formula & theory & remark & ρ [g/cm3] & tensile modulus [GPa] & ⟨CN⟩ & average distance between bonded atoms [Å] & formation energy relative to the pure elements [eV atom⁻¹] \\
\hline
a-Ge23Sb11Se53S13 & r2SCAN+rVV10 & a learned potential made the glass & 4.223 & 15.921 & 2.590 & 2.415 & -0.213 \\